Simulation summary

formula & symmetry & system & method & remark & result & experiment \\
\hline
rhombohedral Cs$_2$Cd(SeO$_3$)$_2$ & R$\bar{3}$m, No. 166 & - & HSE06 & - & calculated bandgap 5.32 eV & - \\
hexagonal SnNb$_3$S$_6$ & P6$_3$22, No. 182 & - & PBE & - & net magnetic moment μ 0.00 μB per atom & - \\
MnF2 & Pnma & - & r²SCAN+U+rVV10 & - & site magnetic moment (max.) 4.24 μ_B; μ$_{0M}$ 0.00 T; ferromagnetic stabilization energy relative to the lowest competing magnetic order -10 meV per magnetic atom & MnF2 (rutile, P42/mnm): ordered moment 5 μB (for Mn) \\
cubic tungsten trifluoride (WF$_3$) & Pm$\bar{3}$m, No. 221 & transition: Néel & r²SCAN linear response, mean field & - & mean-field T_N from linear-response exchange constants 704 K & - \\
CeCo2AsN & Cmcm & - & r2SCAN & - & site magnetic moment (max.) 1.09 μ_B; μ$_{0M}$ 0.00 T; magnitude of the spin polarisation of the Fermi-level density of states 0.0 %; ferromagnetic stabilization energy relative to the lowest competing magnetic order -9 meV per magnetic atom & - \\
gray antimony (Sb) & - & under uniaxial strain of +1% in the [1$\bar{1}$00] direction & MACE-MPA-0 (machine-learned potential) & doubtful: it relaxed to a cell whose proportions differ from the given one's by over 8% & ΔE vs. the undeformed cell 0.460 meV atom⁻¹; applied uniaxial stress (σ > 0 for tension) 0.445 GPa & - \\
rhombohedral Ge$_7$Sb$_2$Se$_{10}$ & R$\bar{3}$m, No. 166 & - & rev-vdW-DF2 & - & net magnetic moment μ 0.00 μB per atom & - \\
cubic PtCu$_3$ & Pm$\bar{3}$m, No. 221 & under uniaxial strain of -1.2% in the [001] direction & PBEsol & doubtful & resistivity ρ at 300 K 3.5 μΩ·cm & unstrained PtCu3 (Pm-3m): resistivity 2.7 μΩ cm (298 K, ordered, phonon part only) \\
triclinic KBa$_2$NbS$_4$F$_2$ & P$\bar{1}$, No. 2 & - & r²SCAN+rVV10 & - & shear modulus 6 GPa; Young's modulus (Y) 17 GPa & - \\
orthorhombic LiLu$_3$Co$_2$C$_3$ & Cccm, No. 66 & - & r2SCAN & - & enthalpy of formation -0.28 eV atom⁻¹ & - \\
tetragonal Fe$_3$ThN$_4$ & I$\bar{4}$2m, No. 121 & - & r2SCAN & - & calculated bandgap 0.00 eV & - \\
monoclinic Hg$_2$As$_3$Cl & C2/c, No. 15 & - & r²SCAN+rVV10 & - & low-frequency dielectric constant 20.4 & - \\
BaBe2O3 & Fddd & - & r²SCAN+rVV10 & - & density 4.29 g/cm^3; cohesive energy per atom 6.02 eV atom⁻¹ & - \\
Sn$_2$GeCdO$_4$ & - & freestanding sheet, at the lattice parameters of Sn$_2$GeZnO$_4$ & MACE-MPA-0 (machine-learned potential) & - & lowest ω$_{opt}$(Γ) (< 0 if imaginary) -95.71 cm^-1 & - \\
orthorhombic Cu$_2$NiSn & Cmcm, No. 63 & (001) surface, film thickness 8.7 Å & AM05 & - & γ$_{surf}$ 1.49 J/m2 & - \\
tetragonal IrCu & P4/mmm, No. 123 & - & PBEsol & - & elastic tensor component C$_{13}$ 228.9 GPa; elastic tensor component C$_{33}$ 271.0 GPa; elastic tensor component C$_{44}$ 122.8 GPa; direction-averaged Drude plasma frequency 7.524 eV; intraband plasma frequency ω$_p$ (E ∥ ab) 8.051 eV; Drude plasma energy ħω_p along the c axis 6.338 eV & - \\